According to r2SCAN+U shifted to the HSE06 gap, BaV(BO3)2 (R-3) has a refractive index perpendicular to the c axis at 589 nm of 2.09 and a n (E ∥ c, λ = 589 nm) of 1.88. At the DFT (PBEsol) level, K2SnH6 (P-3m1) shows a lowest ω_opt(Γ) (< 0 if imaginary) of 101.6 cm⁻¹. At the hybrid DFT (HSE06) level, Cs2Li2CoO4 (P-1) shows a calculated minimum direct band gap of 3.25 eV. According to r2SCAN+SOC, a GaO(0 0 1) slab (P41212) (9.0 Å film) has a calculated band gap of 0.00 eV. According to r2SCAN+rVV10, ordered Rb1.5Li1.5As (R-3m) has a ΔE(VB1–VB2) of 0.00 eV. At the DFT (r2SCAN) level, La12Si6Bi (Im-3) shows a Weiss temperature θ_W of 58 K. At the DFT (r2SCAN) level, Sr5In (R32) (remark: doubtful: the average over energy may be far from the value at the Fermi level itself, and can even change the other way) shows a density of states within about 0.2 eV of the Fermi energy of 1.132 states/eV per atom. According to DFT (r2SCAN), La2RhAu2 (C2/m) has a total DOS at the Fermi energy calculated with SOC of 0.61 per eV per atom.